Calculated properties

Formula & Space group & Theory & Result \\
\hline
intermetallic TaMn$_4$Pt & No. 216 & MS0 & conventional cell volume 289.6 Å³; number of atoms in the cell 24 \\
CsLi2BS3 & Pmmn & r²SCAN & volume of the conventional unit cell (14 atoms) 297.2 Å³; volume per atom 21.23 Å³ \\
molybdenum indium gallium oxide (Mo$_2$InGaO$_8$) & No. 44 & HSE12 & volume of the conventional unit cell 267.9 Å³; number of formula units Z 2; volume per atom 11.16 Å³ \\
ordered Hf$_{0.25}$Zr$_{0.75}$O$_2$ & No. 121 & GGA-PBE & conventional cell volume 275.2 Å³; number of atoms in the cell 24 \\
Ru2MnGe & Fm-3m & GGA-PBE & unit cell volume (16 atoms) 216.3 Å³ \\
ClMg$_2$N & No. 166 & GGA-PBE & volume of the conventional unit cell (hexagonal axes, Z = 3) 172.0 Å³ \\
Y3AlN4 & Cm & r²SCAN & unit cell volume 251.7 Å³; number of atoms in the cell 16 \\
ordered Cu$_2$HgSiTe$_{1.5}$S$_{2.5}$ & No. 6 & HSE & unit cell volume 361.6 Å³; number of atoms in the cell 16; volume per atom 22.60 Å³ \\
lithium vanadium oxide (Li$_5$V$_8$O$_{16}$) & No. 2 & PBE+U & unit cell volume 303.6 Å³; number of formula units Z 1 \\
calcium chromium titanium oxide (Ca$_3$Cr$_2$Ti$_3$O$_{12}$) & No. 230 & r²SCAN+U & conventional cell volume (Z = 8) 1934 Å³ \\
Rb2Sb4S7 & P21/c & r²SCAN+rVV10 & unit-cell volume 731.9 Å³; number of formula units Z 2 \\
As$_2$Si$_2$TaV & No. 99 & GGA-PBEsol & conventional cell volume 89.47 Å³; number of formula units Z 1 \\
intermetallic Ti$_5$W$_3$ & No. 123 & PET-OMAD-S (machine-learned potential) & unit cell volume (8 atoms) 127.1 Å³ \\
FeSbOF6 & Imma & r²SCAN+U & unit-cell volume (Z = 4) 580.3 Å³ \\
vanadium selenide (V$_5$Se$_6$) & No. 162 & r²SCAN+rVV10 & unit cell volume 207.1 Å³; number of atoms in the cell 11 \\
copper molybdenum oxide (Cu$_6$MoO$_8$) & No. 200 & r²SCAN+U & conventional cell volume 160.8 Å³; number of formula units Z 1 \\